We ran r2SCAN+U on BaLaBiMnO$_{6}$ (P2$_{1}$) and found that its unit cell volume (20 atoms) is 284.6 Å³. When NaBa$_{2}$NH$_{2}$ (P$\bar{3}$m1) is calculated with r2SCAN+rVV10, the unit cell volume (Z = 1) is 126.3 Å³ and the volume per atom is 21.05 Å³. When In$_{2}$SSe$_{2}$ (C2/m) is calculated with PET-MAD-S 1.6 (machine-learned potential), the unit cell volume is 508.6 Å³ and the number of atoms in the cell is 20. When SrAu$_{6}$Si (R$\bar{3}$m) is calculated with DFT-r2SCAN, the unit cell volume (hexagonal axes, 24 atoms) is 517.4 Å³. When LiCrF$_{4}$ (P2$_{1}$/c) is calculated with DFT-PBE, the unit cell volume (Z = 2) is 133.4 Å³ and the volume per atom is 11.12 Å³. When LiBaAs (P$\bar{6}$m2) is calculated with r2SCAN+rVV10, the unit cell volume (Z = 1) is 80.40 Å³. When HfTaSi$_{4}$C$_{6}$ (Cm) is calculated with DFT-PBEsol, the unit cell volume is 281.5 Å³ and the number of formula units Z is 2. When InAlSb$_{2}$ (Pmn2$_{1}$) is calculated with RPBE+D3, the unit cell volume (8 atoms) is 261.0 Å³ and the volume per atom is 32.63 Å³. We ran DFT-PBEsol on LiPtCd$_{2}$ (Fm$\bar{3}$m) and found that its unit cell volume (16 atoms) is 266.5 Å³. We ran rev-vdW-DF2 on Sr$_{2}$OsN$_{3}$ (Immm) and found that its unit cell volume is 192.2 Å³ and its number of atoms in the cell is 12. When LiNbO3-type MgTiO3 (R3c) is calculated with DFT-r2SCAN, the unit cell volume (hexagonal axes, Z = 6) is 305.7 Å³ and the volume per atom is 10.19 Å³. We ran DFT-PBEsol on Be$_{2}$ZnSe$_{3}$ (Cc) and found that its unit cell volume is 444.7 Å³ and its number of formula units Z is 4. We ran DFT-PBE on MgNi (P4/mmm) and found that its unit cell volume is 28.34 Å³ and its number of formula units Z is 1. When NiMn$_{3}$Mo$_{2}$N$_{6}$ (P$\bar{3}$m1) is calculated with DFT-r2SCAN, the unit cell volume is 118.9 Å³ and the number of atoms in the cell is 12. We ran r2SCAN+rVV10 on KLaTi$_{2}$Bi$_{2}$O$_{2}$ (P4/nmm) and found that its unit cell volume is 350.9 Å³ and its number of atoms in the cell is 16. When Sr$_{2}$TmBiO$_{6}$ (P2$_{1}$/c) is calculated with DFT-r2SCAN, the unit cell volume is 291.4 Å³ and the number of atoms in the cell is 20. When LuCuO$_{2}$ (R$\bar{3}$m) is calculated with DFT-r2SCAN, the unit cell volume (hexagonal axes) is 173.6 Å³ and the number of atoms in the cell is 12. When La$_{2}$Ni$_{4}$SiGe$_{3}$ (Amm2) is calculated with DFT-PBE, the unit cell volume is 351.2 Å³, the number of atoms in the cell is 20 and the volume per atom is 17.56 Å³. When AuScTe$_{3}$ (P$\bar{1}$) is calculated with r2SCAN+rVV10, the unit cell volume (10 atoms) is 299.6 Å³. When ScB$_{3}$N$_{4}$ (Pm) is calculated with DFT (LDA), the unit cell volume is 63.25 Å³, the number of formula units Z is 1 and the volume per atom is 7.906 Å³. When Ca$_{7}$CrZr$_{4}$O$_{16}$ (Cm) is calculated with DFT-r2SCAN, the unit cell volume (56 atoms) is 734.2 Å³. When TaSe$_{2}$I$_{2}$ (P$\bar{1}$) is calculated with HSE06+D3, the unit cell volume is 279.6 Å³ and the number of formula units Z is 2. When PdPtBe$_{2}$ (I4/mmm) is calculated with DFT-PBEsol, the unit cell volume is 88.64 Å³ and the number of atoms in the cell is 8. When Mg$_{3}$W$_{5}$Ag$_{2}$ (P4/nmm) is calculated with DFT-r2SCAN, the unit cell volume (80 atoms) is 1388 Å³ and the volume per atom is 17.35 Å³. We ran PET-OMat-S (machine-learned potential) on InAl4Sb5 (R3m) and found that its unit cell volume (hexagonal axes) is 942.4 Å³, its number of formula units Z is 3 and its volume per atom is 31.41 Å³. When DyTlSe$_{2}$ (R$\bar{3}$m) is calculated with DFT-PBEsol, the unit cell volume (hexagonal axes) is 332.0 Å³ and the number of atoms in the cell is 12. We ran DFT-r2SCAN on Sc$_{3}$FeGa$_{3}$Ge$_{2}$ (P$\bar{6}$2m) and found that its unit cell volume (9 atoms) is 151.7 Å³. We ran DFT-r2SCAN on Na$_{2}$Mn$_{3}$O$_{7}$ (P$\bar{1}$) and found that its unit cell volume is 269.5 Å³ and its number of atoms in the cell is 24. When RbKCa$_{2}$F$_{6}$ (Fm$\bar{3}$m) is calculated with vdW-DF2, the unit cell volume is 738.1 Å³ and the number of formula units Z is 4. We ran DFT-r2SCAN on HfTiN$_{2}$ (R$\bar{3}$m) and found that its unit cell volume (hexagonal axes) is 127.1 Å³ and its number of formula units Z is 3. We ran DFT-r2SCAN on Ni$_{7}$Ga$_{9}$ (P$\bar{3}$m1) and found that its unit cell volume is 207.7 Å³ and its number of formula units Z is 1. We ran DFT (LDA) on Ir$_{2}$Se$_{3}$Te (P3m1) and found that its unit cell volume is 124.6 Å³, its number of atoms in the cell is 6 and its volume per atom is 20.77 Å³.